DFT results

Compound; Theory; Remark; Valence offset (film less substrate) [eV]; Conduction offset (film less substrate) [eV]; measured
RbCl(100) grown on SrSi6N8(100); r2SCAN+rVV10 with HSE06 band edges; -; -2.16; -0.307; -
RbLuS2(10-14) grown on WSe2(0001); r2SCAN+rVV10 with HSE06 band edges; -; -0.162; 1.66; -
CaSO4(001) grown on hexagonal GaN(10-10); r2SCAN+rVV10 with HSE06 band edges; -; -2.31; 2.70; -
P-43m Cu3TaSe4(100) on F-43m GaAs(100), fit 2; r2SCAN+rVV10 with HSE06 band edges; -; -1.20; -0.107; -
RbCl(100) grown on Ba3SiO5(001); r2SCAN+rVV10 with HSE06 band edges; -; -3.32; -1.97; -
monoclinic Ga2O3(100) grown on RbAu(110); r2SCAN+rVV10 with HSE06 band edges; -; -3.53; 0.46; -
BaMg2As2(0001) grown on K2PdCl6(111); r2SCAN+rVV10 with HSE06 band edges; -; 1.62; 1.06; -
Ag3PS4(100) grown on RbYS2(0001), coincidence cell 2; r2SCAN+rVV10 with HSE06 band edges; -; -1.87; -2.79; -
Fd-3m Si(110) on F-43m GaAs(110); r2SCAN+rVV10 with HSE06 band edges; -; -0.33; -0.52; the interface of Si with GaAs: valence band offset = 0.05 eV (in size, photoemission), conduction band offset = 0.19 eV (GaAs's edge is the higher, (110) face, amorphous Si on GaAs(110), photoemission)
GaSb(110) grown on As2Te3(201); r2SCAN+rVV10 with HSE06 band edges; -; 0.669; 0.618; -
HfPdSn(110) grown on RaF2(110); r2SCAN+rVV10 with HSE06 band edges; -; 4.70; -2.52; -
SiO2(001) [P41212] grown on monoclinic HfZrO4(001) [ferroelectric hafnia (100)]; r2SCAN+rVV10 with HSE06 band edges; -; -0.889; 0.947; -
LiI(100) grown on Gd2O3(110); r2SCAN+rVV10 with HSE06 band edges; 4f levels left out; 1.07; 0.64; -
BaCO3(101) grown on CaPdF6(01-12); r2SCAN+rVV10 with HSE06 band edges; -; 2.25; 4.08; -
Si3Ge(112) [diamond structure (110)] grown on ZnSe(110); HSE06; not checked against measurements; 1.10; -0.41; -
KI(100) grown on CuInSe2(110), coincidence cell 2; r2SCAN+rVV10 with HSE06 band edges; -; -1.46; 2.51; -